Task: estimate the r2SCAN meta-GGA result for cubic Ba$_3$Zn$_3$N$_4$ [I$\bar{4}$3m, No. 217].
Answer: conventional cell volume (80 atoms) 1463 Å³

Q: What does PBE+D3 give for rhombohedral AlBNP [R3m, No. 160]?
A: The conventional cell volume (hexagonal axes) is 137.7 Å³ and the number of atoms in the cell is 12.

Q: What does vdW-DF-C09 give for monoclinic In$_2$GaAlSb$_3$As [Cm, No. 8]?
A: The conventional cell volume is 983.5 Å³ and the number of formula units Z is 4.

Q: What does r2SCAN meta-GGA give for trigonal Sc$_6$Hf$_2$WC$_8$ [P$\bar{3}$1m, No. 162]?
A: The conventional cell volume (Z = 1) is 223.4 Å³ and the volume per atom is 13.14 Å³.

Task: estimate the r2SCAN meta-GGA result for rhombohedral GdInSe$_2$ [R$\bar{3}$m, No. 166].
Answer: conventional cell volume (hexagonal axes, 12 atoms) 349.9 Å³

Q: What does DFT (PBEsol) give for rhombohedral Mg$_2$Be$_2$ZnTe$_5$ [R3m, No. 160]?
A: The conventional cell volume (hexagonal axes) is 669.2 Å³ and the number of formula units Z is 3.

Q: What does MACE-MPA-0 (machine-learned potential) give for tetragonal CrFe$_2$Ru [I$\bar{4}$m2, No. 119]?
A: The conventional cell volume is 95.20 Å³ and the number of atoms in the cell is 8.

Q: What does r²SCAN+rVV10 give for tetragonal BiSc$_3$Te$_2$ [I4/mmm, No. 139]?
A: The conventional cell volume is 308.3 Å³ and the number of atoms in the cell is 12.